At the r2SCAN level, MgCuAgZn (F-43m) shows a plasma frequency of 8.92 eV, a rms Fermi velocity of 13.4 ×10⁵ m/s and a resistivity times mean free path of 8.37 ×10⁻¹⁶ Ω m². At the r2SCAN level, La3PbC (Pm-3m) shows a resistivity at 300 K of 98.2 μΩ cm. According to r2SCAN, tetragonal strontium gold indium germanide (Sr₂Au₃InGe₄) (P4̄m2) has an interband ε2 (3 eV) of 12 and an interband ε2 (5 eV) of 6.5. According to r2SCAN+rVV10, monoclinic sodium silver hafnium telluride (NaAgHfTe₃) (P2₁/m) has an energy above hull of 0.0 meV/atom, a cohesive energy of 3.90 eV/atom, a density of 6.90 g/cm³ and a formation energy with spin-orbit coupling of -0.810 eV/atom. According to r2SCAN+rVV10, monoclinic BaLa₂Ge₂S₈ (Cc) has a hole mass (at 9° from a) of 3.0 m_e, a hole mass (along b) of 4.3 m_e and a hole mass (at 9° from the normal to the ab plane) of 12 m_e. According to r2SCAN, a random substitutional alloy of Ta₀.₇₅Mo₂.₂₅B₂ (P4/mbm) has a mixing energy of -14.4 meV/atom, an interaction parameter of -0.128 eV per shared site, a density of 10.63 g/cm³ and a volume above Vegard's law of 0.0 %. At the r2SCAN level, Hf4ZnAl (C2/m) shows a states at Fermi level with spin-orbit coupling of 0.55 per eV per atom and a cohesive energy with spin-orbit coupling of 5.10 eV/atom. At the r2SCAN level, orthorhombic W₂SiB₂ (Cmmm) shows a density of 13.00 g/cm³, an energy above competing phases of 214 meV/atom, a cohesive energy of 6.74 eV/atom and a states at Fermi level of 0.26 per eV per atom. According to r2SCAN, orthorhombic copper gold silicide (Cu₆Au₅Si) (Immm) has a mean Bader charge (Cu) of 0.27 e, a mean Bader charge (Au) of -0.36 e and a mean Bader charge (Si) of 0.17 e. At the r2SCAN level, TlBa2TaO6 (I4/m) shows a mean electron mass of 0.36 electron masses. At the r2SCAN level, orthorhombic EuSeO₄ (Cmcm) shows a magnetisation of 0.83 T and a spin polarisation at Fermi level of 88 %. According to HSE06, Al3B2As5 (Imm2) (+1.5% biaxial strain in the (100) plane) has a longest distance from As to its first shell of neighbours of 2.478 Å and a strain normal to the (100) plane of -0.651 %.